DFT results

We ran DFT (LDA) on double perovskite NaBa₂O₆I and found that its unit-cell volume (Z = 4) is 564.3 Å³. When WOs₃Ir in #11 is calculated with DFT-r2SCAN, the unit-cell volume (10 atoms) is 143.6 Å³. We ran DFT-PBE on Hg₃PO₄Cl in #198 and found that its unit-cell volume is 572.3 Å³ and its number of atoms in the cell is 36. We ran SevenNet-l3i5 (machine-learned potential) on Ga₂Ge₂O₇ in #12 and found that its unit-cell volume is 258.2 Å³ and its number of formula units Z is 2. When bcc Fe in Im-3m is calculated with DFT-PBEsol, the unit-cell volume is 21.61 Å³ and the number of atoms in the cell is 2. We ran r²SCAN+rVV10 on NaMgAlIrO₆ in #146 and found that its unit-cell volume (hexagonal axes, Z = 3) is 314.1 Å³. We ran PBEsol+D3 on LaSb in #123 and found that its unit-cell volume is 56.29 Å³ and its number of formula units Z is 1. We ran MS-B86bl on AgInSn in #131 and found that its unit-cell volume is 147.7 Å³ and its number of formula units Z is 2. When TlGa₂(BO₃)₃ in #15 is calculated with r²SCAN+rVV10, the unit-cell volume is 565.8 Å³ and the number of formula units Z is 4. When SrAl₂Se₄ in #66 is calculated with DFT-PBEsol, the unit-cell volume (Z = 4) is 728.4 Å³. We ran MACE-MPA-0 (machine-learned potential) on HfSi₃C₄ in #115 and found that its unit-cell volume (Z = 1) is 94.59 Å³. We ran WC on ZrTiS4 in Cmmm and found that its unit-cell volume is 250.3 Å³ and its number of formula units Z is 2.